Simulation summary

Formula	Symmetry	Method	DOS at the Fermi level [per eV per atom]
Tl2AgCrS4	C2/c	r2SCAN+rVV10	0.25